Calculated properties

HISS gives TiRh2Si (titanium rhodium silicide) (space group Fmmm) a unit-cell volume of 212.8 Å³ and a number of formula units Z of 4.
DFT (r2SCAN) gives the Ca-Pd-Ga compound CaPdGa11 (space group C2/m) a unit-cell volume (Z = 2) of 477.1 Å³.
MACE-MPA-0 (machine-learned potential) gives LiCr2InF8 (lithium chromium indium fluoride) (space group I422) a unit-cell volume of 291.6 Å³ and a number of formula units Z of 2.
DFT (PBEsol) predicts that the Ir-Sn compound IrSn (space group P213) has a unit-cell volume of 137.6 Å³, a number of formula units Z of 4 and a volume per atom of 17.20 Å³.
hybrid DFT (HSE06) predicts that InAl3As4 (indium aluminum arsenide) (space group Amm2) has a unit-cell volume of 386.2 Å³ and a number of atoms in the cell of 16.
r2SCAN+rVV10 predicts that Bi2NiS5 (bismuth nickel sulfide) (space group C2/m) has a unit-cell volume (32 atoms) of 686.7 Å³ and a volume per atom of 21.46 Å³.
PET-OMAD-S (machine-learned potential) gives lead(II) fluoride (space group Fm-3m) a unit-cell volume of 205.3 Å³ and a number of atoms in the cell of 12.
DFT (r2SCAN) gives NaCrVF6 (sodium chromium vanadium fluoride) (space group R3) a unit-cell volume (hexagonal axes, 27 atoms) of 344.2 Å³ and a volume per atom of 12.75 Å³.